{"formula": "monoclinic KCrSb2S7", "sg": "C2, No. 5", "xc": "MACE-MPA-0 (machine-learned potential)", "cell volume (22 atoms) [Å³]": 674.3}
{"formula": "hexagonal Sc3RuCoAl3Ga", "sg": "P-6, No. 174", "xc": "GGA-PBEsol", "cell volume [Å³]": 147.0, "number of atoms in the cell": 9}
{"formula": "monoclinic PrZrO2N", "sg": "P2_1/c, No. 14", "xc": "r²SCAN", "cell volume (Z = 4) [Å³]": 278.6}
{"formula": "alpha-gallium sesquioxide", "xc": "GGA-PBEsol", "cell volume (hexagonal axes) [Å³]": 292.1, "number of atoms in the cell": 30}
{"formula": "Ag2NiSn", "sg": "F-43m", "xc": "r²SCAN", "cell volume (16 atoms) [Å³]": 264.7, "volume per atom [Å³]": 16.54}
{"formula": "tetragonal Ba9SrTi10O30", "sg": "P4, No. 75", "xc": "r2SCANh", "cell volume [Å³]": 638.5, "number of formula units Z": 1}
{"formula": "hexagonal titanium(IV) telluride", "sg": "P6_3mc, No. 186", "xc": "r2SCAN+rVV10", "cell volume [Å³]": 167.0, "number of atoms in the cell": 6}
{"formula": "SnMo2Se5", "sg": "P-1", "xc": "r2SCAN+rVV10", "cell volume (Z = 8) [Å³]": 1442}
{"formula": "orthorhombic ScPtSi", "sg": "Pnma, No. 62", "xc": "r²SCAN", "cell volume (Z = 4) [Å³]": 198.8}
{"formula": "PtAlSi", "sg": "Cmce", "xc": "r²SCAN", "cell volume [Å³]": 379.7, "number of atoms in the cell": 24}
{"formula": "tetragonal Mn2Ni4AlGe", "sg": "P4/mmm, No. 123", "xc": "r²SCAN", "cell volume (8 atoms) [Å³]": 95.76, "volume per atom [Å³]": 11.97}
{"formula": "hexagonal CdMnAsCl", "sg": "P-6m2, No. 187", "xc": "PBE+D3(BJ)", "cell volume (Z = 1) [Å³]": 98.31}